First-principles data

With r2SCAN, we obtain for the V_N-H_i associate in orthorhombic Si2N2O (disilicon dinitride oxide) (Cmc21) (remark: v_N–H_i(0) can rearrange into a lower defect; v_N–H_i can rearrange into a lower defect) a metastable trap level Et − Ev (+/0) of 0.53 eV and a metastable acceptor ionization energy (0/-) of 4.73 eV. With r2SCAN, we obtain for a (211)-oriented surface of tetragonal Pt2 Y1 Zn4 (I4/mmm) a surface energy per unit area of 1.17 J/m^2. Calculations on monoclinic Cl4 Np1 Rb1 (C2/c) with r2SCAN+rVV10 yield a hole eff. mass (c direction) of 0.31 m_e. Calculations on monoclinic Sb3 Se2 Te2 (C2/m) with r2SCAN+rVV10 yield a plasma frequency of 4.35 eV, an rms Fermi velocity ⟨v_F²⟩^(1/2) of 7.48 ×10⁵ m/s, a product of electrical resistivity ρ and carrier mean free path λ of 21.8 ×10⁻¹⁶ Ω m², a lowest free-carrier plasma energy of 2.85 eV, a largest principal plasma frequency of 5.48 eV and a ρλ along the most favorable axis of 14.9 ×10⁻¹⁶ Ω m². Calculations on orthorhombic CuGaO2 (copper gallium oxide) (Pna21) with r2SCAN with spin–orbit coupling (remark: The undoped crystal's own electrons and holes change the coefficient by 10 μV/K or more up to 10²⁰ per cm³ at 600 K and up to 10²¹ at 900 K, and the second set's often at heavier doping and lower temperature too. Those values, of which some even have their sign reversed, hang on the gap, and on giving electrons and holes the same relaxation time. r2SCAN usually makes a gap too narrow. HSE06 gives these bands a gap of 1.53 eV; The holes are so heavy that they may hop rather than move in bands, which the calculation assumes) yield a number density of carriers of each sign without doping at 300 K of 1e+16 cm⁻³, a number density of carriers of each sign without doping at 600 K of 4e+18 cm⁻³ and a number density of carriers of each sign without doping at 900 K of 3.4e+19 cm⁻³. With HSE06 with spin–orbit coupling, we obtain for holes in AgAlP2Se6 (C2) a 600 K Seebeck coefficient when doped to 1e+18 carriers per cubic centimeter of 600 uV/K, a 600 K Seebeck coefficient when doped to 1e+19 carriers per cubic centimeter of 404 uV/K, a 600 K Seebeck coefficient when doped to 1e+20 carriers per cubic centimeter of 232 uV/K and a 600 K Seebeck coefficient when doped to 1e+21 carriers per cubic centimeter of 117 uV/K. Calculations on rhombohedral Br6 Ca1 Cd1 In1 Na1 (R3) with LDA yield a formation enthalpy of -1.73 eV atom⁻¹. With PBEsol, we obtain for monoclinic Cs2 Se1 Te2 (Cc) an elastic shear modulus of 8 GPa and an elastic modulus (E) of 21 GPa.